Computed values

1. tetragonal BaSr<sub>3</sub>Bi<sub>2</sub>O in I4mm, (110)-oriented surface, top layer half a plane of Sr, then BaSrBi<sub>2</sub>O: r²SCAN+rVV10 out-of-plane displacement of outer strontium atoms (positive away from the slab centre) -0.30 Å
2. I4<sub>1</sub>md NbAs(101)/R-3m B<sub>6</sub>P(01-12) interface: r²SCAN+rVV10 (remark: this method failed a lab check: work of separation) work per unit area to separate the interface into two free surfaces 2.55 J/m2
3. cubic MgZrCoIr in F-43m: r2SCAN elastic stiffness constant C<sub>11</sub> 211 GPa, elastic stiffness constant C<sub>12</sub> 114 GPa, elastic stiffness constant C<sub>44</sub> 80.5 GPa
4. monoclinic Sc<sub>4</sub>N<sub>2</sub>S<sub>3</sub> in C2/m, absolute temperature 300 K: r2SCAN 50% thermal conductivity accumulation frequency at 100 nm grain size 116 1/cm, 90% thermal conductivity accumulation frequency at 100 nm grain size 265 1/cm
5. monoclinic ZnCdSbN<sub>3</sub> in Cm: r2SCAN (remark: doubtful: two programs disagree under PBEsol) refractive index at 589 nm 2.652, extinction coefficient at 193 nm 1.135
6. orthorhombic LiCuAlGaSe<sub>4</sub> in Aem2: PBEsol calculated density 4.531 g cm⁻³, average nearest-neighbour interatomic distance 2.410 Å, length of lattice vector a 7.825 Å, unit cell dimension b 7.819 Å, c 11.57 Å
7. orthorhombic Sr<sub>2</sub>Zn<sub>4</sub>InAl<sub>3</sub> in C222: r2SCAN mean density of states in a window of roughly ±0.4 eV centred on E<sub>F</sub> 0.355 states/eV per atom
8. trigonal W<sub>3</sub>Se<sub>4</sub>Te<sub>2</sub> in P-3m1, lattice fixed to that of Zr<sub>3</sub>Se<sub>4</sub>Te<sub>2</sub>: r²SCAN-L mean density of states in a window of roughly ±0.2 eV centred on E<sub>F</sub> 0.603 states/eV per atom
9. P6/mmm YSi<sub>2</sub>(11-20)/P-3m1 BaMg<sub>2</sub>As<sub>2</sub>(0001) interface: r²SCAN+rVV10 shortest film–substrate distance 2.76 Å, potential step due to the interface dipole 0.41 eV
10. orthorhombic RbCeMnO<sub>4</sub> in Imma: r²SCAN+U Curie temperature T<sub>C</sub> 31 K, molecular-field ordering temperature 100 K, Curie–Weiss θ 100 K, magnon band width 27 meV, stiffness constant D in the magnon dispersion E = Dq² 14 meV Å², exchange stiffness parameter 0.20 pJ/m
11. TiNb3O6 in R-3: r2SCAN (remark: no self-trapped carrier was found) E<sub>ST</sub> (electron) 0.00 eV, electron self-trapping energy at a metal or metalloid site 0.00 eV
12. monoclinic BaSn<sub>3</sub>Ge in Cm: r2SCAN mean net atomic charge of Ba from Bader analysis 1.29 e, mean net atomic charge of Sn from Bader analysis -0.26 e, mean net atomic charge of Ge from Bader analysis -0.52 e
13. cubic TiCo<sub>4</sub>Pt in F-43m: r2SCAN (remark: doubtful) mean density of states in a window of roughly ±0.2 eV centred on E<sub>F</sub> 1.102 states/eV per atom, spin polarisation of the electronic states near the Fermi level -56.32 %, Hill-averaged shear modulus G<sub>H</sub> 79.67 GPa, E<sub>VRH</sub> 212.0 GPa, stiffness matrix element C11 307.1 GPa, stiffness matrix element C12 158.8 GPa
14. CuPN2 in I-42d: r2SCAN max. EO coefficient r<sub>ij</sub> 1.54 pm/V, (n³r)_max 23.1 pm/V, maximum electro-optic figure of merit n³r/ε (ε along the field) 2.24 pm/V
15. rhombohedral ThMg<sub>3</sub>Rh<sub>4</sub> in R-3m: r2SCAN imaginary part of the dielectric constant due to interband transitions at 0.5 eV 29, imaginary part of the dielectric constant due to interband transitions at 0.75 eV 24, imaginary part of the dielectric constant due to interband transitions at 1 eV 38, imaginary part of the dielectric constant due to interband transitions at 1.25 eV 37, imaginary part of the dielectric constant due to interband transitions at 1.5 eV 27, imaginary part of the dielectric constant due to interband transitions at 2 eV 24
16. Au5In3 in Cmcm: r2SCAN small-sphere absorption in water over the 400–700 nm range 11 μm²/μm³, small-sphere absorption in water over the 700–1350 nm range 2.1 μm²/μm³